Simulation summary

r2SCAN+rVV10 predicts that Si (110) covered by BaSiN2 (010) has a work of separation of 0.577 J/m2, a shortest interatomic distance across the interface of 3.53 Å and an interfacial dipole energy of -3.54 eV.
r2SCAN+rVV10 with HSE06 band edges gives P2/c ScNbO4(11-1) on P2/c YTaO4(11-1) a valence band offset E_v(ScNbO4) − E_v(YTaO4) of 0.04 eV and a conduction band offset E_c(ScNbO4) − E_c(YTaO4) of -0.46 eV.
r2SCAN and HSE06 predicts that Ca4Ru2O9 [No. 14] has a highest polar LO phonon frequency of 775 cm⁻¹.
PBEsol predicts that Ge_Ga (5-fold site) in ScPdGa4 [No. 11] (1 of 16 replaced) has a substitution energy of 0.39 eV.